Calculated properties

| compound | symmetry | functional | result |
|---|---|---|---|
| PrCu2P2 | P4/nmm | PET-OMat-S (machine-learned potential) | unit-cell volume (Z = 2) 165.4 Å³ |
| ZrGeSb | #129 | DFT (r2SCAN) | unit-cell volume (6 atoms) 127.2 Å³ |
| Ba₂CaO₃ | #164 | OFR2 | unit-cell volume 108.9 Å³; number of atoms in the cell 6; volume per atom 18.16 Å³ |
| Na₂CdCl₂Br₂ | #139 | WC | unit-cell volume (Z = 2) 406.3 Å³ |
| Nb₂CN | #227 | SevenNet-0 (machine-learned potential) | unit-cell volume (Z = 16) 726.0 Å³ |
| PbGe15 | P3m1 | DFT (r2SCAN) | unit-cell volume 381.8 Å³; number of formula units Z 1 |
| K₃CeY₃Te₈ | #166 | r2SCAN+rVV10 | unit-cell volume (hexagonal axes, 45 atoms) 1670 Å³; volume per atom 37.11 Å³ |
| BaCdAsH | #129 | HSE06+D3 | unit-cell volume 172.8 Å³; number of atoms in the cell 8 |
| Ba₃Zn₂Ge₄ | #189 | DFT (r2SCAN) | unit-cell volume (9 atoms) 247.1 Å³ |
| La₃Al₄Ge₂ | #189 | LAK | unit-cell volume (9 atoms) 213.6 Å³ |
| MgCd₄O₅ | #87 | MACE-MPA-0 (machine-learned potential) | unit-cell volume 257.1 Å³; number of formula units Z 2 |
| Rb₂TlPo₆ | #139 | r2SCAN+rVV10 | unit-cell volume 766.3 Å³; number of formula units Z 2; volume per atom 42.57 Å³ |